Calculated properties

Q: What does r²SCAN give for Al2 Ir1 Pd2 (Cmmm)?
A: The energy above hull is 60 meV/atom, the cohesive energy is 5.35 eV/atom, the states at Fermi level is 0.16 per eV per atom, the unenhanced Sommerfeld coefficient is 1.90 mJ/(mol K²), the density is 10.55 g/cm³ and the formation energy with spin-orbit coupling is -0.838 eV/atom.

Experimentally, TiS2 (C6 (CdI2 type), P-3m1) has a linear thermal expansion coefficient of 9.6 10⁻⁶/K (along a, 298 K, near-stoichiometric, slightly Ti-rich). Experimentally, TiS2 (α, P-3m1) has a heat capacity of 16.231 cal/(mol K) (298 K) and a standard entropy of 18.73 cal/(mol K) (298 K).
Task: estimate the r²SCAN result for cubic titanium disulphide (TiS2) (Fd-3m).
Answer: mean linear thermal expansion coefficient at 300 K 16.03 10⁻⁶/K, mean Grüneisen parameter at 300 K 1.390, heat capacity at constant pressure at 300 K 67.98 J/(mol K) and entropy at 298.15 K 77.91 J/(mol K)

Q: What does r²SCAN give for As2 P3 Sb1 Sc6 (C2/m)?
A: The energy above hull is 28 meV/atom, the cohesive energy is 5.09 eV/atom, the states at Fermi level is 0.13 per eV per atom, the unenhanced Sommerfeld coefficient is 3.7 mJ/(mol K²), the density is 4.30 g/cm³ and the formation energy with spin-orbit coupling is -1.537 eV/atom.

Experiment gives AlAs (cubic, F-43m) a standard entropy of 60.2 J/(mol K) (298 K).
Task: estimate the r²SCAN result for wurtzite AlAs (P63mc).
Answer: entropy at 298.15 K 53.32 J/(mol K)

Task: estimate the r²SCAN result for Y6Zn2S3 (C2/m).
Answer: energy above hull 91 meV/atom, cohesive energy 4.63 eV/atom, states at Fermi level 0.61 per eV per atom, unenhanced Sommerfeld coefficient 15.7 mJ/(mol K²) and density 4.73 g/cm³

Q: What does r²SCAN give for C1 Dy5 Ge3 (P63/mcm)?
A: The energy above hull is 29 meV/atom, the states at Fermi level is 0.73 per eV per atom, the unenhanced Sommerfeld coefficient is 15.48 mJ/(mol K²) and the density is 8.62 g/cm³.

Task: estimate the r2SCAN+rVV10 result for Se0.94As0.06 glass (remark: a learned potential made the glass).
Answer: vibrational entropy at 300 K 5.40 k_B per atom and zero-point energy 24.2 meV/atom

Task: estimate the r²SCAN result for Ca3 La3 Si4 (Amm2).
Answer: energy above hull 27 meV/atom, cohesive energy 4.36 eV/atom, states at Fermi level 0.45 per eV per atom, unenhanced Sommerfeld coefficient 10.5 mJ/(mol K²) and density 3.94 g/cm³

Q: What does r²SCAN give for Co1 P1 Rh1 (F-43m)?
A: The energy above hull is 54 meV/atom, the cohesive energy is 5.11 eV/atom, the states at Fermi level is 0.39 per eV per atom, the unenhanced Sommerfeld coefficient is 2.76 mJ/(mol K²) and the density is 8.47 g/cm³.

Task: estimate the r²SCAN result for Ag1 As4 Ge2 Si1 (Fmm2).
Answer: energy above hull 111 meV/atom, cohesive energy 3.31 eV/atom, states at Fermi level 0.19 per eV per atom, unenhanced Sommerfeld coefficient 3.60 mJ/(mol K²) and density 5.17 g/cm³

Task: estimate the r²SCAN result for In1 Pd8 Zn2 (C2/m).
Answer: energy above hull 25 meV/atom, cohesive energy 3.89 eV/atom, states at Fermi level 0.34 per eV per atom, unenhanced Sommerfeld coefficient 8.9 mJ/(mol K²) and density 11.03 g/cm³

Task: estimate the r2SCAN+rVV10 result for Ge0.72Si0.15Bi0.13O1.94 glass (remark: a learned potential made the glass; the cells have voids).
Answer: vibrational entropy at 300 K 2.39 k_B per atom and zero-point energy 79.7 meV/atom

Task: estimate the PBEsol+DMFT result for Ti4CuAg (P4/mmm).
Answer: electronic heat capacity coefficient γ 10.164 mJ/(mol K²)

Task: estimate the r²SCAN result for Co5ZnAl4 (P4/mmm).
Answer: energy above hull 32 meV/atom, cohesive energy 4.36 eV/atom, states at Fermi level 0.26 per eV per atom, unenhanced Sommerfeld coefficient 6.2 mJ/(mol K²) and density 6.80 g/cm³

Q: What does r2SCAN+rVV10 give for In1 S2 Tl3 (C2/m)?
A: The energy above hull is 72 meV/atom, the cohesive energy is 3.05 eV/atom, the states at Fermi level is 0.09 per eV per atom, the unenhanced Sommerfeld coefficient is 1.26 mJ/(mol K²), the density is 7.67 g/cm³ and the formation energy with spin-orbit coupling is -0.351 eV/atom.

Task: estimate the PBEsol+DMFT result for Ca2Co3Pt (R-3m).
Answer: electronic heat capacity coefficient γ 137.28 mJ/(mol K²)